## fayalite (iron orthosilicate) (Fe2SiO4)
r2SCAN+U results
vibrational entropy at 50 K: 5.6 J/(mol K)
vibrational entropy at 100 K: 28.0 J/(mol K)
vibrational entropy at 200 K: 79.8 J/(mol K)
vibrational entropy at 298 K: 125.3 J/(mol K)
vibrational entropy at 600 K: 225.4 J/(mol K)
vibrational entropy at 1000 K: 308.7 J/(mol K)
observed: standard entropy 148 J/(mol K) (fayalite, 298 K)

## cubic GdP (gadolinium phosphide) [Fm-3m]
r2SCAN results
vibrational entropy at 50 K: 6.4 J/(mol K)
vibrational entropy at 100 K: 21.2 J/(mol K)
vibrational entropy at 200 K: 46.8 J/(mol K)
vibrational entropy at 298 K: 64.6 J/(mol K)
vibrational entropy at 600 K: 98.2 J/(mol K)
vibrational entropy at 1000 K: 123.4 J/(mol K)

## monoclinic Cu₂In₂S₃Te [C2]
r2SCAN results
vibrational entropy at 50 K: 43.2 J/(mol K)
vibrational entropy at 100 K: 110.4 J/(mol K)
vibrational entropy at 200 K: 216.0 J/(mol K)
vibrational entropy at 298 K: 287.2 J/(mol K)
vibrational entropy at 600 K: 422.4 J/(mol K)
vibrational entropy at 1000 K: 523.2 J/(mol K)

## BaVF7 [P21/m]
r2SCAN results
vibrational entropy at 50 K: 29.7 J/(mol K)
vibrational entropy at 100 K: 78.3 J/(mol K)
vibrational entropy at 200 K: 162.9 J/(mol K)
vibrational entropy at 298 K: 230.4 J/(mol K)
vibrational entropy at 600 K: 369.9 J/(mol K)
vibrational entropy at 1000 K: 480.6 J/(mol K)

## orthorhombic CaO₂ (calcium peroxide) [Immm]
r2SCAN results
vibrational entropy at 50 K: 2.1 J/(mol K)
vibrational entropy at 100 K: 12.3 J/(mol K)
vibrational entropy at 200 K: 39.3 J/(mol K)
vibrational entropy at 298 K: 61.5 J/(mol K)
vibrational entropy at 600 K: 107.4 J/(mol K)
vibrational entropy at 1000 K: 144.0 J/(mol K)

## tetragonal AgCuIn₂Se₄ [I-42m]
r2SCAN+rVV10 results
vibrational entropy at 50 K: 64.0 J/(mol K)
vibrational entropy at 100 K: 143.2 J/(mol K)
vibrational entropy at 200 K: 259.2 J/(mol K)
vibrational entropy at 298 K: 333.6 J/(mol K)
vibrational entropy at 600 K: 470.4 J/(mol K)
vibrational entropy at 1000 K: 571.2 J/(mol K)

## trigonal Ag₂HfS₆Sc₂ [P-31m]
r2SCAN results
vibrational entropy at 50 K: 56 J/(mol K)
vibrational entropy at 100 K: 134 J/(mol K)
vibrational entropy at 200 K: 270 J/(mol K)
vibrational entropy at 298 K: 365 J/(mol K)
vibrational entropy at 600 K: 549 J/(mol K)
vibrational entropy at 1000 K: 688 J/(mol K)

## orthorhombic Fe₂O₅Sr₂ [Ima2]
r2SCAN+U results
vibrational entropy at 50 K: 14.4 J/(mol K)
vibrational entropy at 100 K: 53.1 J/(mol K)
vibrational entropy at 200 K: 135.9 J/(mol K)
vibrational entropy at 298 K: 203.4 J/(mol K)
vibrational entropy at 600 K: 343.8 J/(mol K)
vibrational entropy at 1000 K: 454.5 J/(mol K)

## rhombohedral As₂K₄Pt [R-3m]
r2SCAN+rVV10 results
vibrational entropy at 50 K: 63.0 J/(mol K)
vibrational entropy at 100 K: 146.3 J/(mol K)
vibrational entropy at 200 K: 253.4 J/(mol K)
vibrational entropy at 298 K: 320.6 J/(mol K)
vibrational entropy at 600 K: 441.0 J/(mol K)
vibrational entropy at 1000 K: 529.2 J/(mol K)

## MgMn3Se4 [Pmn21]
r2SCAN+rVV10 results
vibrational entropy at 50 K: 44.8 J/(mol K)
vibrational entropy at 100 K: 112.0 J/(mol K)
vibrational entropy at 200 K: 219.2 J/(mol K)
vibrational entropy at 298 K: 291.2 J/(mol K)
vibrational entropy at 600 K: 426.4 J/(mol K)
vibrational entropy at 1000 K: 527.2 J/(mol K)

## orthorhombic O₇SbY₃ [Cmcm]
r2SCAN results
vibrational entropy at 50 K: 13 J/(mol K)
vibrational entropy at 100 K: 53 J/(mol K)
vibrational entropy at 200 K: 142 J/(mol K)
vibrational entropy at 298 K: 219 J/(mol K)
vibrational entropy at 600 K: 385 J/(mol K)
vibrational entropy at 1000 K: 519 J/(mol K)

## hexagonal AsBaGaO [P6₃mc]
r2SCAN results
vibrational entropy at 50 K: 16.4 J/(mol K)
vibrational entropy at 100 K: 46.8 J/(mol K)
vibrational entropy at 200 K: 95.6 J/(mol K)
vibrational entropy at 298 K: 130.4 J/(mol K)
vibrational entropy at 600 K: 196.0 J/(mol K)
vibrational entropy at 1000 K: 246.4 J/(mol K)

## monoclinic La₂MgO₆V [P2₁/c]
r2SCAN+U results
vibrational entropy at 50 K: 14 J/(mol K)
vibrational entropy at 100 K: 51 J/(mol K)
vibrational entropy at 200 K: 134 J/(mol K)
vibrational entropy at 298 K: 206 J/(mol K)
vibrational entropy at 600 K: 358 J/(mol K)
vibrational entropy at 1000 K: 481 J/(mol K)

## cubic Cd₃MgTe₄ [P-43m]
r2SCAN+rVV10 results
vibrational entropy at 50 K: 77.6 J/(mol K)
vibrational entropy at 100 K: 166.4 J/(mol K)
vibrational entropy at 200 K: 285.6 J/(mol K)
vibrational entropy at 298 K: 360.8 J/(mol K)
vibrational entropy at 600 K: 497.6 J/(mol K)
vibrational entropy at 1000 K: 599.2 J/(mol K)

## trigonal CaF₆Zn₂ [P-31m]
r2SCAN results
vibrational entropy at 50 K: 16.2 J/(mol K)
vibrational entropy at 100 K: 60.3 J/(mol K)
vibrational entropy at 200 K: 153.9 J/(mol K)
vibrational entropy at 298 K: 226.8 J/(mol K)
vibrational entropy at 600 K: 371.7 J/(mol K)
vibrational entropy at 1000 K: 484.2 J/(mol K)

## rhombohedral CdInPS [R3m]
r2SCAN+rVV10 results
vibrational entropy at 50 K: 22.0 J/(mol K)
vibrational entropy at 100 K: 52.4 J/(mol K)
vibrational entropy at 200 K: 101.2 J/(mol K)
vibrational entropy at 298 K: 136.4 J/(mol K)
vibrational entropy at 600 K: 202.8 J/(mol K)
vibrational entropy at 1000 K: 252.8 J/(mol K)

## triclinic In₂STe₃Zn [P1]
r2SCAN+rVV10 results
vibrational entropy at 50 K: 53.2 J/(mol K)
vibrational entropy at 100 K: 124.6 J/(mol K)
vibrational entropy at 200 K: 225.4 J/(mol K)
vibrational entropy at 298 K: 290.5 J/(mol K)
vibrational entropy at 600 K: 410.2 J/(mol K)
vibrational entropy at 1000 K: 498.4 J/(mol K)

## hexagonal Cu₄Hf₃Si₂ [P-62m]
r2SCAN results
vibrational entropy at 50 K: 23.4 J/(mol K)
vibrational entropy at 100 K: 87.3 J/(mol K)
vibrational entropy at 200 K: 198.9 J/(mol K)
vibrational entropy at 298 K: 278.1 J/(mol K)
vibrational entropy at 600 K: 427.5 J/(mol K)
vibrational entropy at 1000 K: 540.9 J/(mol K)

## tetragonal AsBa₄BiO [I4mm]
r2SCAN+rVV10 results
vibrational entropy at 50 K: 73.5 J/(mol K)
vibrational entropy at 100 K: 158.2 J/(mol K)
vibrational entropy at 200 K: 264.6 J/(mol K)
vibrational entropy at 298 K: 331.1 J/(mol K)
vibrational entropy at 600 K: 450.8 J/(mol K)
vibrational entropy at 1000 K: 539.7 J/(mol K)

## rhombohedral B₂Ca₃Ni₇ [R-3m]
r2SCAN results
vibrational entropy at 50 K: 16 J/(mol K)
vibrational entropy at 100 K: 80 J/(mol K)
vibrational entropy at 200 K: 212 J/(mol K)
vibrational entropy at 298 K: 311 J/(mol K)
vibrational entropy at 600 K: 505 J/(mol K)
vibrational entropy at 1000 K: 654 J/(mol K)

## RbHB2P2O9 [P21/c]
r2SCAN results
vibrational entropy at 50 K: 26 J/(mol K)
vibrational entropy at 100 K: 66 J/(mol K)
vibrational entropy at 200 K: 142 J/(mol K)
vibrational entropy at 298 K: 213 J/(mol K)
vibrational entropy at 600 K: 388 J/(mol K)
vibrational entropy at 1000 K: 554 J/(mol K)

## hexagonal RbNiBr₃ (rubidium nickel tribromide) [P6₃/mmc]
r2SCAN+U+rVV10 results
vibrational entropy at 50 K: 45.5 J/(mol K)
vibrational entropy at 100 K: 104.0 J/(mol K)
vibrational entropy at 200 K: 181.0 J/(mol K)
vibrational entropy at 298 K: 228.5 J/(mol K)
vibrational entropy at 600 K: 314.5 J/(mol K)
vibrational entropy at 1000 K: 378.0 J/(mol K)

## monoclinic O₄Y₂ [C2/m]
r2SCAN results
vibrational entropy at 50 K: 4.8 J/(mol K)
vibrational entropy at 100 K: 22.8 J/(mol K)
vibrational entropy at 200 K: 70.8 J/(mol K)
vibrational entropy at 298 K: 113.4 J/(mol K)
vibrational entropy at 600 K: 204.6 J/(mol K)
vibrational entropy at 1000 K: 277.8 J/(mol K)

## tetragonal B₃Mn₅ [I4/mcm]
r2SCAN results
vibrational entropy at 50 K: 2.4 J/(mol K)
vibrational entropy at 100 K: 21.6 J/(mol K)
vibrational entropy at 200 K: 80.0 J/(mol K)
vibrational entropy at 298 K: 134.4 J/(mol K)
vibrational entropy at 600 K: 253.6 J/(mol K)
vibrational entropy at 1000 K: 351.2 J/(mol K)

## orthorhombic Cl₃FeK [Pnma]
r2SCAN+U results
vibrational entropy at 50 K: 20.0 J/(mol K)
vibrational entropy at 100 K: 64.5 J/(mol K)
vibrational entropy at 200 K: 134.5 J/(mol K)
vibrational entropy at 298 K: 180.5 J/(mol K)
vibrational entropy at 600 K: 265.5 J/(mol K)
vibrational entropy at 1000 K: 329.0 J/(mol K)

## monoclinic CoO₆TeZn₂ [C2/c]
r2SCAN+U results
vibrational entropy at 50 K: 11 J/(mol K)
vibrational entropy at 100 K: 47 J/(mol K)
vibrational entropy at 200 K: 124 J/(mol K)
vibrational entropy at 298 K: 192 J/(mol K)
vibrational entropy at 600 K: 341 J/(mol K)
vibrational entropy at 1000 K: 462 J/(mol K)

## orthorhombic barium pyrophosphate (Ba2P2O7)
r2SCAN results
vibrational entropy at 50 K: 24 J/(mol K)
vibrational entropy at 100 K: 76 J/(mol K)
vibrational entropy at 200 K: 164 J/(mol K)
vibrational entropy at 298 K: 232 J/(mol K)
vibrational entropy at 600 K: 383 J/(mol K)
vibrational entropy at 1000 K: 512 J/(mol K)

## Mg3BN3 [P4/mmm]
r2SCAN results
vibrational entropy at 50 K: 2.1 J/(mol K)
vibrational entropy at 100 K: 16.1 J/(mol K)
vibrational entropy at 200 K: 60.9 J/(mol K)
vibrational entropy at 298 K: 104.3 J/(mol K)
vibrational entropy at 600 K: 201.6 J/(mol K)
vibrational entropy at 1000 K: 284.2 J/(mol K)

## K3NaCr2O8 [C2/c]
r2SCAN results
vibrational entropy at 50 K: 43 J/(mol K)
vibrational entropy at 100 K: 130 J/(mol K)
vibrational entropy at 200 K: 269 J/(mol K)
vibrational entropy at 298 K: 370 J/(mol K)
vibrational entropy at 600 K: 577 J/(mol K)
vibrational entropy at 1000 K: 746 J/(mol K)

## cubic Ga₄Mn [Im-3m]
r2SCAN results
vibrational entropy at 50 K: 19.0 J/(mol K)
vibrational entropy at 100 K: 59.5 J/(mol K)
vibrational entropy at 200 K: 125.0 J/(mol K)
vibrational entropy at 298 K: 170.0 J/(mol K)
vibrational entropy at 600 K: 254.0 J/(mol K)
vibrational entropy at 1000 K: 317.0 J/(mol K)

## monoclinic Ca₂F₈Mo [C2/m]
r2SCAN+U results
vibrational entropy at 50 K: 16 J/(mol K)
vibrational entropy at 100 K: 62 J/(mol K)
vibrational entropy at 200 K: 164 J/(mol K)
vibrational entropy at 298 K: 249 J/(mol K)
vibrational entropy at 600 K: 422 J/(mol K)
vibrational entropy at 1000 K: 559 J/(mol K)

## tetragonal O₄Sr₂Tc [I4/mmm]
r2SCAN results
vibrational entropy at 50 K: 11.2 J/(mol K)
vibrational entropy at 100 K: 45.5 J/(mol K)
vibrational entropy at 200 K: 112.7 J/(mol K)
vibrational entropy at 298 K: 165.9 J/(mol K)
vibrational entropy at 600 K: 274.4 J/(mol K)
vibrational entropy at 1000 K: 360.5 J/(mol K)